Computed values

Crystal & Symmetry & Theory & Result \\
\hline
hexagonal YSe & P6₃/mmc & r²SCAN & convex hull distance ΔE_hull 0.0 meV per atom; cohesion energy 5.33 eV atom⁻¹; electronic density of states at the Fermi level N(E_F) 0.29 per eV per atom; unrenormalised electronic heat capacity coefficient 1.38 mJ/(mol K²); calculated density 5.78 g/cm3 \\
hexagonal BaGaBi & P6₃mc & r2SCAN+rVV10 & convex hull distance ΔE_hull 103 meV per atom; cohesion energy 3.30 eV atom⁻¹; electronic density of states at the Fermi level N(E_F) 0.08 per eV per atom; unrenormalised electronic heat capacity coefficient 0.57 mJ/(mol K²); calculated density 6.84 g/cm3; formation energy with SOC -0.685 eV atom⁻¹ \\
Zr7Ag & Fm-3m & r²SCAN & convex hull distance ΔE_hull 142 meV per atom; cohesion energy 5.23 eV atom⁻¹; electronic density of states at the Fermi level N(E_F) 1.75 per eV per atom; unrenormalised electronic heat capacity coefficient 32.96 mJ/(mol K²); calculated density 6.92 g/cm3 \\
ScRh4Zn3 & R-3m & r²SCAN & convex hull distance ΔE_hull 3 meV per atom; cohesion energy 4.42 eV atom⁻¹; electronic density of states at the Fermi level N(E_F) 0.43 per eV per atom; unrenormalised electronic heat capacity coefficient 8.16 mJ/(mol K²); calculated density 9.68 g/cm3 \\
DyPd2Ga & Pnma & r²SCAN & convex hull distance ΔE_hull 0.0 meV per atom; electronic density of states at the Fermi level N(E_F) 0.54 per eV per atom; unrenormalised electronic heat capacity coefficient 5.08 mJ/(mol K²); calculated density 10.23 g/cm3 \\
orthorhombic Sr₆Au₅ & Immm & r²SCAN & convex hull distance ΔE_hull 62 meV per atom; cohesion energy 3.24 eV atom⁻¹; electronic density of states at the Fermi level N(E_F) 0.72 per eV per atom; unrenormalised electronic heat capacity coefficient 18.8 mJ/(mol K²); calculated density 7.58 g/cm3; formation energy with SOC -0.704 eV atom⁻¹ \\
Ba3RhAu & P21/m & r²SCAN & convex hull distance ΔE_hull 33 meV per atom; cohesion energy 3.42 eV atom⁻¹; electronic density of states at the Fermi level N(E_F) 0.45 per eV per atom; unrenormalised electronic heat capacity coefficient 5.30 mJ/(mol K²); calculated density 6.15 g/cm3; formation energy with SOC -0.411 eV atom⁻¹ \\
tetragonal V₂CrPtN & P4/mmm & r²SCAN & convex hull distance ΔE_hull 57 meV per atom; cohesion energy 5.45 eV atom⁻¹; electronic density of states at the Fermi level N(E_F) 0.69 per eV per atom; unrenormalised electronic heat capacity coefficient 8.10 mJ/(mol K²); calculated density 9.87 g/cm3; formation energy with SOC -0.788 eV atom⁻¹ \\
monoclinic TaVSi₄ & P2 & r²SCAN & convex hull distance ΔE_hull 24 meV per atom; cohesion energy 5.65 eV atom⁻¹; electronic density of states at the Fermi level N(E_F) 0.41 per eV per atom; unrenormalised electronic heat capacity coefficient 5.88 mJ/(mol K²); calculated density 7.04 g/cm3; formation energy with SOC -0.436 eV atom⁻¹ \\
cubic HfTiMoAl & F4̄3m & r²SCAN & convex hull distance ΔE_hull 59 meV per atom; cohesion energy 5.35 eV atom⁻¹; electronic density of states at the Fermi level N(E_F) 0.66 per eV per atom; unrenormalised electronic heat capacity coefficient 6.16 mJ/(mol K²); calculated density 8.41 g/cm3; formation energy with SOC -0.285 eV atom⁻¹ \\
Y5SnSi2 & I4/mcm & r²SCAN & convex hull distance ΔE_hull 16 meV per atom; cohesion energy 4.94 eV atom⁻¹; electronic density of states at the Fermi level N(E_F) 0.67 per eV per atom; unrenormalised electronic heat capacity coefficient 12.64 mJ/(mol K²); calculated density 4.96 g/cm3; formation energy with SOC -0.796 eV atom⁻¹ \\
monoclinic Ca₃BiMn₄O₁₂ & Pm & r2SCAN+U & convex hull distance ΔE_hull 20 meV per atom; electronic density of states at the Fermi level N(E_F) 0.12 per eV per atom; unrenormalised electronic heat capacity coefficient 5.8 mJ/(mol K²); calculated density 5.71 g/cm3; formation energy with SOC -2.310 eV atom⁻¹ \\